Simulation summary

zinc-blende GaAs (space group F-43m), C on As's site next to Te on As's site
functional: HSE06
remark: shallow levels aren't counted
energetically favoured charge state throughout the gap: 0 e

scandium zirconate (Sc4Zr3O12) (space group R-3), (0001) slab
functional: the study of adsorption in HSE06+D4 (starting from r2SCAN's structures)
ΔE_ads(CO) at the HSE06-D4 level: -0.39 eV
ΔE_ads(H2O) at the HSE06-D4 level: -0.79 eV
E_ads(CO) − E_ads(H2O) (HSE06+D4): 0.40 eV

rhombohedral HgIn(11-20)/hexagonal SrCuAs(10-10)
functional: r2SCAN+rVV10 with HSE06 band edges
remark: this method failed a lab check: a barrier's change between two metals on one substrate
n-type barrier height: 0.57 eV
p-type barrier height: -0.05 eV

Nd6PuO12 (space group R-3)
functional: r2SCAN
remark: 4f levels left out
distance to the convex hull: 0.0 meV atom⁻¹
density: 7.23 g cm⁻³
total magnetic moment μ_tot excluding 4f electrons: 2 μB per formula unit

NiRh5Zn4 (space group P4/mmm)
functional: r2SCAN
C11: 259 GPa
C12: 170 GPa
C13: 170 GPa
C33: 261 GPa
C44: 120 GPa
C66: 122 GPa

ScHfZr3C4Sb (space group P63mc)
functional: r2SCAN
total magnetic moment per atom: 0.00 μ_B/atom

InGa5P6 (space group Pmm2)
functional: HSE06
calculated E_g^dir: 2.204 eV

CaSnWO6 (space group P312)
functional: MS-PBEl
V/N: 13.9 Å³ per atom

PtGe2Te2S2 (space group C2/m), temperature: 600 K
functional: r2SCAN+rVV10
phonon thermal conductivity in the a direction inside one 100 nm grain: 3.8 W m⁻¹ K⁻¹
lattice thermal conductivity along the b axis within a single 100 nm grain: 5.6 W m⁻¹ K⁻¹
c-axis lattice thermal conductivity of a single 100 nm grain: 1.2 W m⁻¹ K⁻¹

α-Mg2V2O7 (space group P21/c), interstitial O, in the growth that favours it most
functional: r2SCAN with HSE06 band edges
defect formation energy at mid-gap: 2.61 eV

RbIrPbH6 (space group P3m1)
functional: r2SCAN shifted to the HSE06 gap
n_⊥c (λ = 589 nm): 2.43
refractive index along the c axis at 589 nm: 2.06

Ga4Bi3As (space group R3m)
functional: r2SCAN+rVV10
mean Bader effective charge Q_B of Ga: 0.38 e
mean Bader effective charge Q_B of Bi: -0.28 e
mean Bader effective charge Q_B of As: -0.69 e

ordered ZrAs0.75P0.25 (space group R-3m)
functional: r2SCAN
worst-axis resistivity scaling figure of merit ρ_0 × λ: 29.6 ×10⁻¹⁶ Ω m²

RbTlSbF5 (space group Cmcm)
functional: HSE06
calculated direct band gap: 5.40 eV
calculated E_g^SOC: 5.22 eV
calculated minimum direct band gap with spin-orbit coupling: 5.22 eV

lanthanum dititanate (La2Ti2O7) (space group P21)
functional: B3LYP
static k value: 52.7
experiment: static permittivity 60 (perovskite layer, ceramic)

MgGa2S4 (space group I-4), temperature: 300
functional: r2SCAN+rVV10
lattice thermal conductivity along the c axis at 300 K (BTE, r2SCAN): 13.00 W m⁻¹ K⁻¹